Computed values

According to r²SCAN+rVV10, C$_{36}$H$_{12}$F$_{4}$N$_{4}$ in P$\bar{1}$, triclinic has a hole mass (at 2° from a) of 1.6 m_e, a hole mass (along b) of 2.6 m_e and a hole mass (at 2° from the normal to the ab plane) of 26 m_e. According to r²SCAN with HSE06 band edges, Ge$_\text{Mg}$ in diopside-type CaMgGe$_{2}$O$_{6}$ (remark: further charges may be stable) has a transition level above valence band (+2/0) of 3.76 eV and a transition level below conduction band (+2/0) of 1.41 eV. According to PBEsol, CsAg$_{2}$ScP$_{2}$O$_{8}$ in P$\bar{3}$m1, trigonal has a mean electron mass of 0.45 m_e. According to r²SCAN+rVV10, SnZnSSe in P3m1 (+1% biaxial strain in the (0001) plane) has a hole mass (harmonic mean over directions) of 0.405 m_e, an energy relative to the unstrained cell of 1.728 meV/atom and a mean in-plane stress, positive in tension of 1.109 GPa.